Q: What does r2SCAN give for tetragonal SrCoAgP in No. 129?
A: The shear modulus is 27.3 GPa, the Young's modulus is 71.9 GPa, the Poisson ratio is 0.31, the density is 5.88 g/cm³, the hydrostatic bulk modulus is 62.8 GPa and the universal anisotropy index is 3.3.